DFT results

According to r2SCAN+SOC, anti-rutile Ti2N has a unit-cell volume of 73.62 Å³ and a number of atoms in the cell of 6. According to HSE12s+SOC, HfW2N in #129 has a unit-cell volume of 110.3 Å³ and a number of atoms in the cell of 8. According to MACE-MPA-0 (machine-learned potential), LaAgZnGa2 in #22 has a unit-cell volume of 417.7 Å³ and a number of atoms in the cell of 20. At the r2SCAN level, GdMo2Al4 in #139 shows a unit-cell volume of 242.3 Å³ and a number of atoms in the cell of 14.